Within DFT (r2SCAN), CsTl₃F₄ (space group R3m) is found to have a ρ_calc of 6.95 g/cm^3 and a cohesive energy (E_coh) of 3.41 eV atom⁻¹. Within DFT (r2SCAN), YAu₈ (space group P-31m) is found to have a ρ_calc of 16.59 g/cm^3, a formation energy with respect to competing phases of 63 meV/atom, a cohesive energy (E_coh) of 3.78 eV atom⁻¹ and a density of states at the Fermi energy of 0.44 per eV per atom. LuC (space group Pm-3m) was studied in DFT (r2SCAN), where its ρ_calc equals 8.45 g/cm^3, its formation energy with respect to competing phases equals 1352 meV/atom, its cohesive energy (E_coh) equals 5.13 eV atom⁻¹ and its density of states at the Fermi energy equals 0.71 per eV per atom. Within DFT (r2SCAN), cubic SrVO₃ is found to have a ρ_calc of 5.47 g/cm^3, a formation energy with respect to competing phases of -16 meV/atom, a cohesive energy (E_coh) of 6.04 eV atom⁻¹ and a density of states at the Fermi energy of 0.27 per eV per atom. Within DFT (r2SCAN), CsLaZnTe₃ (space group Cmcm) is found to have a ρ_calc of 5.01 g/cm^3, a formation energy with respect to competing phases of -4 meV/atom and a cohesive energy (E_coh) of 3.52 eV atom⁻¹. Experimentally, it has a density of 5.248 g/cm³ (orthorhombic, 153 K, calculated from X-ray cell). Ti₃SnV₂S₄ (space group P-6m2) was studied in DFT (PBE), where its ρ_calc equals 5.33 g/cm^3, its formation energy with respect to competing phases equals 80 meV/atom, its cohesive energy (E_coh) equals 5.23 eV atom⁻¹ and its density of states at the Fermi energy equals 0.36 per eV per atom. Mn₂CoPt₄ (space group P2/m) was studied in DFT (r2SCAN), where its ρ_calc equals 15.62 g/cm^3 and its cohesive energy (E_coh) equals 5.30 eV atom⁻¹. Li7Ba2Au (space group Amm2) was studied in DFT (PBEsol), where its ρ_calc equals 3.29 g/cm^3 and its density of states at the Fermi energy equals 0.62 per eV per atom. Li₂CeAs₂ (space group P-3m1) was studied in DFT (r2SCAN), where its ρ_calc equals 4.68 g/cm^3, its formation energy with respect to competing phases equals 11 meV/atom and its cohesive energy (E_coh) equals 3.72 eV atom⁻¹. HoAu₂Si₂ (space group I4/mmm) was studied in DFT (PBEsol), where its ρ_calc equals 11.44 g/cm^3 and its density of states at the Fermi energy equals 0.24 per eV per atom. Within DFT (r2SCAN), Sc₃NiAl₃B₂ (space group P-62m) is found to have a ρ_calc of 3.86 g/cm^3, a formation energy with respect to competing phases of 71 meV/atom, a cohesive energy (E_coh) of 5.07 eV atom⁻¹ and a density of states at the Fermi energy of 0.17 per eV per atom. Within DFT (r2SCAN), RhPtSi2 (space group P21/m) is found to have a ρ_calc of 10.20 g/cm^3, a cohesive energy (E_coh) of 5.94 eV atom⁻¹ and a density of states at the Fermi energy of 0.14 per eV per atom. Within r2SCAN+rVV10, ZrNb2O6F2 (space group Cm) is found to have a ρ_calc of 4.82 g/cm^3, a formation energy with respect to competing phases of 72 meV/atom and a cohesive energy (E_coh) of 6.73 eV atom⁻¹. Within DFT (PBEsol), fcc platinum ((001) biaxial strain, ε = -3%) is found to have a ρ_calc of 21.98 g/cm^3, a mean nearest-neighbor separation of 2.687 Å, a distance from platinum to the closest atom in its first coordination shell of 2.687 Å, a distance from platinum to the furthest atom in its first coordination sphere of 2.789 Å and an out-of-plane strain ε_⊥ for the (001) orientation of 4.193 %. Measurements on unstrained Pt (native platinum, Fm-3m) find a density of 21.45 g/cm³. Within DFT (r2SCAN), Pb2CrO5 (space group C2/m) is found to have a ρ_calc of 6.98 g/cm^3, a formation energy with respect to competing phases of -30 meV/atom and a cohesive energy (E_coh) of 4.59 eV atom⁻¹. Experiment gives it a density of 7.073 g/cm³ (phoenicochroite, from unit cell, X-ray). Within DFT (r2SCAN), ZrNi₄Te (space group F-43m) is found to have a ρ_calc of 9.04 g/cm^3, a cohesive energy (E_coh) of 4.62 eV atom⁻¹ and a density of states at the Fermi energy of 0.75 per eV per atom.